Formula; Symmetry; System; Functional; Remark; Work function [eV]
Pd₅Pt; P6̄m2, hexagonal; (112̄0) surface, 4.1 Å thick film; DFT (PBEsol); -; 4.91
RhSr₂; Fm3̄m, cubic; (100) surface, terminated by a half-occupied layer of Rh, with 2 Sr beneath; r2SCAN meta-GGA; -; 3.31
HfFe6Ga6; Immm; (010) surface, ending in HfGa4 over Ga; r2SCAN meta-GGA; -; 4.73
Al₂Ni₂PtCo; P4mm, tetragonal; (110) surface, 4.0 Å thick film; HSE06 hybrid DFT; doubtful; 4.71
ZrAuGa; Pnma; (110) surface, 6.9 Å film; r2SCAN meta-GGA; -; 4.12
CuNi₃; R3̄m, rhombohedral; (0001) surface, Ni-terminated, with Ni and Ni beneath; r2SCAN meta-GGA; -; 4.85
AgPd₄La; Cmmm, orthorhombic; (041) surface; r2SCAN meta-GGA; -; 3.86
SnGa₂Au₂; P6₃/mmc, hexagonal; (101̄1) surface, Au-terminated, with Ga beneath; r2SCAN meta-GGA; -; 4.39
MoNbSe₃Te; Pmn2₁, orthorhombic; two-dimensional crystal, N = 2 layers; vdW-DF-cx; doubtful; 5.54
ZnRu₄Ti₅; P4/mmm, tetragonal; (110) surface, 8.6 Å thick film; r2SCAN+rVV10; -; 4.64
Tc3H; R-3c; (0001) surface; r2SCAN meta-GGA; -; 4.70
ZnNiPt₂; I4/mmm, tetragonal; (100) surface, 9.7 Å thick film; AM05; -; 4.75